* zircon-type ScPO4 in I41/amd, holes: r2SCAN + SOC largest ratio of power factor to scattering time at 300 K 9.4 ×10¹⁰ W/(m K² s), largest ratio of power factor to scattering time at 600 K 32 ×10¹⁰ W/(m K² s), largest ratio of power factor to scattering time at 900 K 52 ×10¹⁰ W/(m K² s)
* BaTa₂O₆ in P3̄1m, trigonal, electron carriers: HSE06 + SOC (remark: The electrons are so heavy that they may hop rather than move in bands, which the calculation assumes) largest ratio of power factor to scattering time at 300 K 22 ×10¹⁰ W/(m K² s), largest ratio of power factor to scattering time at 600 K 26 ×10¹⁰ W/(m K² s), largest ratio of power factor to scattering time at 900 K 25 ×10¹⁰ W/(m K² s)
* SbTeI in C2/m, monoclinic, electron carriers: HSE06 + SOC largest ratio of power factor to scattering time at 300 K 4.3 ×10¹⁰ W/(m K² s), largest ratio of power factor to scattering time at 600 K 12 ×10¹⁰ W/(m K² s), largest ratio of power factor to scattering time at 900 K 20 ×10¹⁰ W/(m K² s)
* Cu₂HgO₄ in I4₁/a, tetragonal, hole carriers: r2SCAN + SOC (remark: The undoped crystal's own electrons and holes change the coefficient by 10 μV/K or more up to 10²⁰ per cm³ at 600 K and up to 10²¹ at 900 K, and the second set's often at heavier doping and lower temperature too. Those values, of which some even have their sign reversed, hang on the gap, and on giving electrons and holes the same relaxation time. r2SCAN usually makes a gap too narrow. HSE06 gives these bands a gap of 1.58 eV) largest ratio of power factor to scattering time at 300 K 9.4 ×10¹⁰ W/(m K² s), largest ratio of power factor to scattering time at 600 K 16 ×10¹⁰ W/(m K² s), largest ratio of power factor to scattering time at 900 K 19 ×10¹⁰ W/(m K² s)
* NaBaScSi₂O₇ in P2₁/m, monoclinic, hole carriers: HSE06 + SOC largest ratio of power factor to scattering time at 300 K 12 ×10¹⁰ W/(m K² s), largest ratio of power factor to scattering time at 600 K 20 ×10¹⁰ W/(m K² s), largest ratio of power factor to scattering time at 900 K 23 ×10¹⁰ W/(m K² s)
* BaYAgTe₃ in Cmcm, orthorhombic, hole carriers: r2SCAN + SOC (remark: The undoped crystal's own electrons and holes change the coefficient by 10 μV/K or more up to 10¹⁸ per cm³ at 900 K, and the second set's often at heavier doping and lower temperature too. Those values hang on the gap, and on giving electrons and holes the same relaxation time. r2SCAN usually makes a gap too narrow. HSE06 gives these bands a gap of 1.09 eV) peak relaxation-time-normalized power factor at 300 K with S at least 100 μV K⁻¹ in absolute value 2.8 ×10¹⁰ W/(m K² s)
* defect chalcopyrite ZnGa₂S₄ in I4̄, tetragonal, electron carriers: r2SCAN + SOC peak relaxation-time-normalized power factor at 300 K with S at least 100 μV K⁻¹ in absolute value 2.0 ×10¹⁰ W/(m K² s), peak relaxation-time-normalized power factor at 600 K with S at least 100 μV K⁻¹ in absolute value 5.5 ×10¹⁰ W/(m K² s), peak relaxation-time-normalized power factor at 900 K with S at least 100 μV K⁻¹ in absolute value 25 ×10¹⁰ W/(m K² s)
* α-CuAlCl₄, hole carriers: HSE06 + SOC (remark: The holes are so heavy that they may hop rather than move in bands, which the calculation assumes) largest ratio of power factor to scattering time at 300 K 3.5 ×10¹⁰ W/(m K² s), largest ratio of power factor to scattering time at 600 K 5.3 ×10¹⁰ W/(m K² s), largest ratio of power factor to scattering time at 900 K 5.4 ×10¹⁰ W/(m K² s)
* Sr₄PdO₆ in R3̄c, rhombohedral, electron carriers: HSE06 + SOC largest ratio of power factor to scattering time at 300 K 20 ×10¹⁰ W/(m K² s), largest ratio of power factor to scattering time at 600 K 29 ×10¹⁰ W/(m K² s), largest ratio of power factor to scattering time at 900 K 30 ×10¹⁰ W/(m K² s)
* In₂AsP in P4̄m2, tetragonal, electron carriers: r2SCAN + SOC (remark: The undoped crystal's own electrons and holes change the coefficient by 10 μV/K or more up to 10¹⁸ per cm³ at 900 K, and the second set's often at heavier doping and lower temperature too. Those values hang on the gap, and on giving electrons and holes the same relaxation time. r2SCAN usually makes a gap too narrow. HSE06 gives these bands a gap of 0.81 eV) largest ratio of power factor to scattering time at 300 K 0.78 ×10¹⁰ W/(m K² s), largest ratio of power factor to scattering time at 600 K 2.2 ×10¹⁰ W/(m K² s), largest ratio of power factor to scattering time at 900 K 4.1 ×10¹⁰ W/(m K² s)
* SrGaAlS₄ in P4/nbm, tetragonal, electron carriers: r2SCAN + SOC largest ratio of power factor to scattering time at 300 K 2.9 ×10¹⁰ W/(m K² s), largest ratio of power factor to scattering time at 600 K 12 ×10¹⁰ W/(m K² s), largest ratio of power factor to scattering time at 900 K 21 ×10¹⁰ W/(m K² s)
* ScAlN2 in Pmc21, holes: r2SCAN + SOC largest ratio of power factor to scattering time at 300 K 12 ×10¹⁰ W/(m K² s), largest ratio of power factor to scattering time at 600 K 28 ×10¹⁰ W/(m K² s), largest ratio of power factor to scattering time at 900 K 40 ×10¹⁰ W/(m K² s)
* CsIO₃ in R3m, rhombohedral, hole carriers: r2SCAN + SOC largest ratio of power factor to scattering time at 300 K 4.3 ×10¹⁰ W/(m K² s), largest ratio of power factor to scattering time at 600 K 11 ×10¹⁰ W/(m K² s), largest ratio of power factor to scattering time at 900 K 20 ×10¹⁰ W/(m K² s)